r2SCAN shifted to the HSE06 gap + spin-orbit coupling predicts that lithium lead iodide in P2₁/m, monoclinic has a calculated energy difference ΔE (absorption onset minus band gap) of 0.03 eV, a threshold energy for direct absorption of 10 per micrometer of 2.89 eV, an α at 589 nm (direct transitions only) of 0.00 per μm and an ideal solar cell efficiency η (thickness L = 0.5 μm, direct absorption) of 10.7 %.
r2SCAN meta-GGA gives ZnBe₂Te₃ in I4̄m2, tetragonal (temperature: 300, grain: 20) a c-axis κ_lat at 300 K from first-principles Boltzmann transport (r²SCAN) of 14.52 W/(m·K).